* BaSr15 (P4/mmm), (001) surface, ending in 2 Sr over 2 Sr, 2 Sr, 2 Sr, 2 Sr, 2 Sr and BaSr and, on the other side, ending in 2 Sr over BaSr: DFT (r2SCAN) averaged surface energy E_surf 0.36 J/m2, azimuthally averaged mean surface stress (tensile > 0) 0.2 N/m
* cubic AlTiAu2 (Fm-3m, no. 225), (100) surface, terminated by 2 Au, with TiAl beneath and, on the other side, TiAl-terminated, with 2 Au beneath: DFT (r2SCAN) averaged surface energy E_surf 1.67 J/m2, azimuthally averaged mean surface stress (tensile > 0) 1.8 N/m